| crystal | symmetry | system | method | remark | result |
|---|---|---|---|---|---|
| Ba4HfO6 | R-3c, no. 167 | electrons in the conduction band | r²SCAN + spin-orbit coupling | - | Seebeck coefficient at 300 K (doping 1e+18 per cm³) -647 μV/K; Seebeck coefficient at 300 K (doping 1e+19 per cm³) -450 μV/K; Seebeck coefficient at 300 K (doping 1e+20 per cm³) -256 μV/K; Seebeck coefficient at 300 K (doping 1e+21 per cm³) -90 μV/K |
| Zr6AgBi2 | P-62m, no. 189 | - | r2SCAN | - | mean interband ε2 from 800 to 2500 nm 31 |
| Ca3Rh8B6 | Fmmm, no. 69 | - | r2SCAN | - | resistivity times mean free path along worst axis 24.4 ×10⁻¹⁶ Ω m² |
| TiPd2Pt9 | P4/mmm, no. 123 | - | r2SCAN | metallic, and in good metals electrons carry most of the heat | bulk over shear modulus 3.15; longitudinal sound speed 4.40 km/s; transverse sound speed 2.07 km/s; mean sound speed 2.33 km/s; Debye temperature 281 K; minimum lattice thermal conductivity 0.78 W/(m K) |
| CsHf2Br9 | P2/c | - | r²SCAN+rVV10 shifted to the HSE06 gap | - | refractive index at 589 nm (along b) 2.02; refractive index at 589 nm (at 42° from a) 2.02; refractive index at 589 nm (at 19° from c) 2.03 |
| In0.6875Al0.3125P/In0.375Al0.625As0.125P0.875 on In0.6875Al0.3125P(001) | - | - | HSE06 + spin-orbit coupling | - | electron barrier from the first layer into the second -0.165 eV; hole barrier from the first layer into the second 0.00144 eV; calculated first layer's gap 2.10 eV; calculated second layer's gap 1.94 eV |
| Y6BiSb3Te2 | C2/m, no. 12 | - | r²SCAN+rVV10 | - | colour CIELAB (L*) 65; colour CIELAB (a*) -3; colour CIELAB (b*) -3; colour CIELAB (C*) 4 |
| Bi2Te2S | P2_1/m, no. 11 | - | r²SCAN+rVV10 shifted to the HSE06 gap | - | refractive index at long wavelengths 4.74; electronic permittivity 22.4; refractive index at 589 nm 4.00; birefringence at long wavelengths 1.664; birefringence at 589 nm 2.065; onset of direct absorption at 1 per μm 0.96 eV |
| Pt4Sn5 | P6_3/mmc, no. 194 | - | r2SCAN | - | mean Bader charge (Pt) -1.03 e; mean Bader charge (Sn) 0.82 e |
| γ-GaSe | R3m, no. 160 | - | r²SCAN + spin-orbit coupling | - | undoped conductivity over relaxation time (900 K) 0.0012 ×10¹⁸ per Ω m s |
| KLi2AcCl6 | R3 | - | r²SCAN+rVV10 | - | formation energy -2.43 eV per atom |
| Ba2SrIn | P4/mmm | - | r2SCAN | - | electrons per atom (filled shells, Ba 5p) 6.0; band centre from the Fermi level (filled shells, Ba 5p) -14.41 eV; electrons per atom (filled shells, In 5s) 1.7; band centre from the Fermi level (filled shells, In 5s) -5.06 eV; electrons per atom (filled shells, In 5p) 3.0; band centre from the Fermi level (filled shells, In 5p) -1.00 eV |
| Sc8Cd3Ag | C2/m, no. 12 | +3.38% shear strain between [010] and [100] | r2SCAN | - | density of states within about 0.4 eV of the Fermi level 1.292 states/eV per atom; energy relative to the unstrained cell 2.952 meV/atom; shear stress 1.241 GPa |
| BaCu2Sb2 | P4/nmm, no. 129 | - | PBEsol | - | lowest optical phonon at the zone centre (negative if imaginary) 22.50 cm⁻¹ |
| Hg4PoTe3 | Cm | - | r²SCAN+rVV10 | - | formation energy -0.12 eV per atom |
| ScNi2Sn | P6_3/mmc, no. 194 | - | r2SCAN | - | resistivity times mean free path along worst axis 40.5 ×10⁻¹⁶ Ω m² |